r²SCAN with HSE06 band edges predicts that magnesium-site copper in Rb₄Mg₃H₁₀ (space group No. 64) (8f lattice site located at 0, 0.12, 0.84) (remark: further charges may be stable) has a number of singly occupied orbitals in the +3 charge state of 0.00, a number of singly occupied orbitals in the +1 charge state of 0.00, a number of singly occupied orbitals in the 0 charge state of 1 and a number of singly occupied orbitals in the -1 charge state of 0.00.
MS2 predicts that Ga₃AlP₂As₂ (space group No. 42) (biaxially strained by +1% in the (100) plane) has a volume of 22 Å³ per atom.
r2SCAN meta-GGA gives Zr₆CCl₁₄ (space group No. 64) a bulk modulus B of 24 GPa.
r2SCAN meta-GGA predicts that VCrGa₂ (space group No. 225) has a total magnetic moment per atom of 0.1 μB/atom.
r2SCAN meta-GGA gives a (100) film of Ni2Si (about 8 Å thick, with Co for the outermost Ni) (remark: doubtful) a vacuum work function of 4.7 eV.
r2SCAN meta-GGA gives LaPdAuSn (space group No. 164) a wavelength of the dip in reflectivity of 680 nm and a minimum reflectance of the dip of 38 %.
DSH predicts that BaMgPF (space group No. 129) has a calculated smallest direct gap of 3.005 eV.
r2SCAN meta-GGA gives CaNi₂RhB (space group No. 123) a spectral extent of optical hyperbolicity of 0.00 eV and an average interband contribution to Im(ε) in the 800–2500 nm range of 38.
r²SCAN+rVV10 predicts that RbKNbCl₆ (space group No. 163) has an avg. Bader vol. (Rb) of 28.6 Å³, an avg. Bader vol. (K) of 21.9 Å³, an avg. Bader vol. (Nb) of 12.1 Å³ and an avg. Bader vol. (Cl) of 34.5 Å³.
r2SCAN meta-GGA predicts that the (10-10) surface of InZr4N3 (space group P63/mmc) has a surface energy per unit area of 1.8 J/m².
r²SCAN with HSE06 band edges gives IrMo on amorphous SiO2 (remark: a learned potential made the glass; doubtful) a p-type Schottky barrier height of 4.875 eV.
GGA-PBEsol predicts that Hf substituting for Dy in DyCu2In (space group Fm-3m) (1 in 8) has an energy of substitution of -0.2 eV.